First-principles data

With PET-MAD-S 1.6 (machine-learned potential), we obtain for SiGe [P63/mmc] a unit cell volume of 70.96 Å³ and a number of formula units Z of 2.
With DFT-HSE06, we obtain for MgCd3Se3Te [P3m1] a conventional cell volume of 239.5 Å³, a number of formula units Z of 1 and a volume per atom of 29.93 Å³.
With Stillinger-Weber (force field), we obtain for monoclinic Cd₄SeS₂Te [Pm] a unit-cell volume of 221.0 Å³ and a number of atoms in the cell of 8.
With r2SCAN+rVV10, we obtain for orthorhombic Pd₃Rb₂Se₄ [Fmmm] a unit-cell volume of 947.5 Å³ and a number of formula units Z of 4.
With MACE-MPA-0 (machine-learned potential), we obtain for cinnabar-type mercuric selenide a cell volume (6 atoms) of 175.2 Å³.
With PW91, we obtain for tetragonal AlGa₂InAs₄ [P-4m2] a unit cell volume of 200.3 Å³, a number of atoms in the cell of 8 and a volume per atom of 25.04 Å³.
Calculations on monoclinic WLuO₄ [P2/c] with HSEsol yield a volume of the unit cell of 138.4 Å³, a number of atoms in the cell of 12 and a volume per atom of 11.54 Å³.
Calculations on ThSe2Cl2 [C2/m] with rVV10 yield a cell volume V (20 atoms) of 592.2 Å³.